* ordered Ge$_{0.75}$Si$_{0.25}$ (Pmma), biaxial ε$_{∥}$ = +3%, (010) plane: r2SCAN meta-GGA longest distance from Si to its first shell of neighbours 2.467 Å, strain normal to the (010) plane -1.153 %
* ordered Si$_{0.5}$Sn$_{0.5}$ (Fmmm), biaxial ε$_{∥}$ = -0.8%, (010) plane: r2SCAN meta-GGA longest distance from Si to its first shell of neighbours 2.618 Å, strain normal to the (010) plane 0.633 %